First-principles data

Within r2SCAN with HSE06 band edges, Sn on Be's site in BeSnP2 (space group I-42d) (in the growth that favours it most) (remark: further charges may be stable) is found to have an energy of defect formation with the Fermi level at the gap centre of 1.09 eV.
Within r2SCAN+rVV10 with HSE06 band edges, a Mg_{In} center in rhombohedral In4HgP4S (space group R3m, No. 160) (3a position (0, 0, 0.6), optimal growth conditions for forming this defect) is found to have an energy of defect formation with the Fermi level at the gap centre of 1.61 eV.
A Mg_{La} center in hexagonal CuLa3GeSe7 (space group P63, No. 173) (at the defect's most favorable μ limit) was studied in r2SCAN+rVV10 with HSE06 band edges (remark: further charges may be stable), where its energy of defect formation with the Fermi level at the gap centre equals 0.75 eV.
N on O's site in CdZn3O4 (space group Pmn21) (site 2a at 0 0.16 0.58, in the growth that favours it most) was studied in r2SCAN with HSE06 band edges, where its energy of defect formation with the Fermi level at the gap centre equals 3.01 eV.